First-principles data

AlB2-type VB2 in #191 by rMS-RPBEl → unit cell volume (3 atoms) 23.61 Å³, volume per atom 7.872 Å³
La5AgBi3 in P63/mcm by r2SCAN+rVV10 → unit cell volume (Z = 2) 567.2 Å³, volume per atom 31.51 Å³
ZrHfSbN in #187 by LAK → unit cell volume 141.0 Å³, number of atoms in the cell 8, volume per atom 17.62 Å³
ordered Al0.25In0.75P in #215 by DFT-PBEsol → unit cell volume (8 atoms) 192.2 Å³
NiPtSi in #156 by DFT-HSE06 → unit cell volume 79.73 Å³, number of formula units Z 2
Cd3TeO5 in #4 by r2SCAN+rVV10 → unit cell volume 997.9 Å³, number of atoms in the cell 72, volume per atom 13.86 Å³
ZnCd2MgTe4 in #160 by DFT-r2SCAN → unit cell volume (hexagonal axes) 795.9 Å³, number of formula units Z 3
MoCs2OF5 in #107 by DFT-HSE06 → unit cell volume 401.7 Å³, number of atoms in the cell 18
Nb3Ta2Ge in #166 by MACE-MPA-0 (machine-learned potential) → unit cell volume (hexagonal axes) 324.8 Å³, number of formula units Z 3, volume per atom 18.04 Å³
RbTi5Se8 in C2/m by DFT-r2SCAN → unit cell volume (Z = 2) 621.9 Å³
NaKRbSb in #216 by DFT (LDA) → unit cell volume 501.6 Å³, number of atoms in the cell 16
AlNi4Ca4 in #12 by MACE-MPA-0 (machine-learned potential) → unit cell volume (Z = 2) 376.6 Å³, volume per atom 20.92 Å³
ZrGe4SiN8 in #82 by SCAN+rVV10 → unit cell volume 327.0 Å³, number of atoms in the cell 28, volume per atom 11.68 Å³
Mg2CdI6 in C2/m by HSE06+D3 → unit cell volume (18 atoms) 650.2 Å³
Sn12Au4Pd11IrSb4 in #8 by DFT-r2SCAN → unit cell volume (Z = 2) 1331 Å³
ordered K0.5Rb1.5NaIrBr6 in #8 by DFT-PBEsol → unit cell volume (40 atoms) 1305 Å³